DFT results

Q: What does r2SCAN give for NbMnCoAl (F-43m)?
A: The unit cell volume (Z = 4) is 206.3 Å³.

Q: What does r2SCAN give for ScNi4As2 (P4_2/mnm)?
A: The unit cell volume is 184.2 Å³, the number of atoms in the cell is 14 and the volume per atom is 13.16 Å³.

Q: What does HSE06 give for Cu2BeGe2Si3As8 (P-4)?
A: The unit cell volume (16 atoms) is 330.9 Å³ and the volume per atom is 20.68 Å³.

Task: estimate the r2SCAN result for Ba4NiTaO8 (Cmmm).
Answer: unit cell volume (28 atoms) 433.1 Å³

Task: estimate the r2SCAN result for Ti2CuSi2 (C2/m).
Answer: unit cell volume 283.0 Å³ and number of atoms in the cell 20

Q: What does PET-OMat-S (machine-learned potential) give for Sc3InAlN5 (R3m)?
A: The unit cell volume (hexagonal axes, 30 atoms) is 336.4 Å³ and the volume per atom is 11.21 Å³.

Task: estimate the PBEsol result for VCrC (P3m1).
Answer: unit cell volume (Z = 1) 30.04 Å³ and volume per atom 10.01 Å³

Q: What does PBE give for ErNiGa (Pnma)?
A: The unit cell volume (Z = 4) is 211.1 Å³ and the volume per atom is 17.59 Å³.

Q: What does r2SCAN+rVV10 give for zinc-blende ZnS (F-43m)?
A: The unit cell volume (Z = 4) is 154.7 Å³.

Task: estimate the LDA result for antimony selenide bromide (Cmc2_1).
Answer: unit cell volume 337.9 Å³ and number of formula units Z 4

Task: estimate the MACE-MPA-0 (machine-learned potential) result for PbSc2TiO6 (R32).
Answer: unit cell volume (hexagonal axes) 391.8 Å³ and number of atoms in the cell 30

Task: estimate the r2SCAN result for Pb2CdSnTe4 (Fmmm).
Answer: unit cell volume 1044 Å³ and number of formula units Z 4

Task: estimate the HSE06 result for Na3LiO4 (Amm2).
Answer: unit cell volume 223.0 Å³, number of atoms in the cell 16 and volume per atom 13.94 Å³

Task: estimate the PBEsol result for CoAg (P21/m).
Answer: unit cell volume 55.05 Å³, number of formula units Z 2 and volume per atom 13.76 Å³

Task: estimate the PBEsol result for t-zirconium oxide.
Answer: unit cell volume (6 atoms) 66.48 Å³

Task: estimate the HSE06 result for AuBiTe (C2/c).
Answer: unit cell volume (Z = 8) 708.3 Å³

Task: estimate the r2SCAN+rVV10 result for C6H13N3O11P2Zn2 (P-1).
Answer: unit cell volume 705.2 Å³ and number of atoms in the cell 74

Task: estimate the r2SCAN+D4 result for antimony(III) oxychloride (P2_1/m).
Answer: unit cell volume (Z = 6) 413.3 Å³ and volume per atom 22.96 Å³

Q: What does PBEsol give for La2Pd4Pt2Ga (C2/m)?
A: The unit cell volume (18 atoms) is 333.1 Å³.

Task: estimate the rVV10 result for C2N2O (Cmce) (remark: doubtful: two programs disagree under rVV10).
Answer: unit cell volume 658.2 Å³ and number of atoms in the cell 40

Task: estimate the r2SCAN result for Li3In(AsO4)2 (C2/m).
Answer: unit cell volume 308.8 Å³ and number of atoms in the cell 28

Task: estimate the r2SCAN result for In4Bi (P-3m1).
Answer: unit cell volume 139.2 Å³, number of atoms in the cell 5 and volume per atom 27.84 Å³

Q: What does MACE-MPA-0 (machine-learned potential) give for Pb5Se3Te2 (C2/m)?
A: The unit cell volume is 646.0 Å³ and the number of atoms in the cell is 20.

Q: What does r2SCAN give for Cu3TiS4 (P-43m)?
A: The unit cell volume (Z = 1) is 161.4 Å³.